DFT results

Formula & Space group & Case & Theory & Remark & Result \\
\hline
ordered Cd₀.₄Zn₀.₆S₀.₄Se₀.₆ & No. 160 & under biaxial strain of +2% in the (11-20) plane & PET-OMAD-S (machine-learned potential) & without LO-TO splitting & maximum zone-center phonon frequency (no LO-TO splitting) 309 cm⁻¹ \\
Ag(BF₄)₂ & No. 12 & - & r2SCAN+rVV10 & has imaginary modes & most negative vibrational frequency of the lattice -34 cm⁻¹; high-frequency edge of the phonon DOS 1273 cm⁻¹; maximum longitudinal phonon frequency at the Gamma point 1266 cm⁻¹ \\
R-3c Ba3W2O9(11-20) on R-3m LaCuO2(11-20) & - & - & r2SCAN+rVV10 & - & work of separation per unit area 0.75 J/m^2; minimum distance across the interface d_min 2.44 angstrom; interfacial dipole energy -1.00 eV \\
MgAl₇ & No. 225 & - & DFT (r2SCAN) & - & density 2.67 g cm⁻³; formation energy with respect to competing phases 20 meV/atom; cohesive energy of the solid 3.34 eV per atom; DOS(EF) 0.30 per eV per atom \\
anti-bixbyite Mg₃P₂ & - & - & DFT (r2SCAN) & - & electronic dielectric constant 6.41; ionic contribution to the dielectric constant 4.56; refraction index 2.53; birefringence Δn 0.000; below-bandgap Fresnel reflectance 0.188; optical polarizability 16.6 Å³ per formula unit \\
Zr4InAlC2 & P-6m2 & - & DFT (r2SCAN) & - & Zr 4d PDOS per atom integrated over occupied states 2.9; mean energy of the filled zirconium 4d states measured from the Fermi level -2.30 eV; In 5s PDOS per atom integrated over occupied states 1.2; mean energy of the filled indium 5s states measured from the Fermi level -5.15 eV; In 5p PDOS per atom integrated over occupied states 2.2; mean energy of the filled indium 5p states measured from the Fermi level -2.18 eV \\
Si & - & Ge at a substitutional site next to a native Si interstitial & hybrid DFT (HSE06) & - & E(2+/0) - E_VBM 0.62 eV; E_CBM - E(2+/0) 0.52 eV; E(0/−) - E_VBM 1.13 eV; E_CBM - E(0/−) 0.01 eV \\
Ti₃Sn₇O₂₀ & No. 65 & H at an interstitial site & r2SCAN with HSE06 band edges & further charges may be stable & PL FWHM (300 K, hole capture, initial charge 0) 0.59 eV \\
AgCuZnGeTe4 & I-4 & Cd substituting for Ag, 12.5% Cd & DFT-PBEsol & - & D(E) averaged from about 0.4 eV below to about 0.4 eV above EF 0.204 states/eV per atom \\
C₁₉H₂₁NO₃ & No. 1 & - & r2SCAN+rVV10 & - & C 2p PDOS per atom integrated over occupied states 2.8; centre of gravity of the occupied C 2p states with respect to the top of the valence band -4.68 eV; H 1s PDOS per atom integrated over occupied states 0.7; centre of gravity of the occupied H 1s states with respect to the top of the valence band -5.34 eV; O 2p PDOS per atom integrated over occupied states 4.5; centre of gravity of the occupied O 2p states with respect to the top of the valence band -3.70 eV \\
Hf₂ZrIrCu₂Al₃ & No. 38 & - & DFT (r2SCAN) & - & Re εr at 633 nm wavelength 2.8; imaginary part of the dielectric function at 633 nm 21 \\
KZn(CO3)F & P-6c2 & - & DFT (r2SCAN) & - & energy separation ΔE to the next valence band 0.18 eV \\
monoclinic As₂Se₃ & No. 14 & P incorporated on the Se sublattice, 4e site (0.13, 0.62, 0.6) & hybrid DFT (HSE06) & further charges may be stable & E(+/−) - E_VBM 0.99 eV; E_CBM - E(+/−) 1.09 eV \\
LiYbBi & No. 62 & - & r2SCAN with spin–orbit coupling & The undoped crystal's own electrons and holes change the coefficient by 10 μV/K or more up to 10²¹ per cm³ at 300 K, up to 10²¹ at 600 K and up to 10²¹ at 900 K, and the second set's often at heavier doping and lower temperature too. Those values, of which some even have their sign reversed, hang on the overlap, and on giving electrons and holes the same relaxation time. r2SCAN can close a real gap; The holes are so heavy that they may hop rather than move in bands, which the calculation assumes & thermopower S (undoped, T = 300 K) -71 uV/K; thermopower S (undoped, T = 600 K) -75 uV/K; thermopower S (undoped, T = 900 K) -72 uV/K \\
Sc₂AsTe & No. 166 & ε_[11-20] = +1%, uniaxial & CHGNet 0.3.0 (machine-learned potential) & - & E_strain 0.271 meV/atom; σ_uniaxial (tensile > 0) 0.357 GPa \\
blödite-type Na₂Fe(SO₄)₂·4H₂O & - & - & r2SCAN+U & - & energy above hull (E_hull) 0.0 meV/atom; density 2.44 g cm⁻³ \\